Simulation summary

crystal & space group & method & result \\
\hline
Li$_{2}$PdCl$_{6}$ & #2 & r2SCAN+rVV10 & density 2.90 g/cm³; cohesive energy 3.02 eV/atom \\
Mg5B & P6/mmm & PBE & density 1.71 g/cm³; energy above competing phases 373 meV/atom; cohesive energy 1.95 eV/atom; states at Fermi level 0.46 per eV per atom \\